Compound  Symmetry  System  Theory  Calculated band gap [eV]
HgZn3SeTe3  #38  -  HSE06  0.92
RuRh2Pd  #166  (11-20) surface plane, thickness t = 8.0 Å  HSE12  0.00
MgY2F8  #12  (001) surface plane, thickness t = 8.6 Å  HISS  9.50
Ag2HgGeS2Te2  C2  -  HSE06  0.76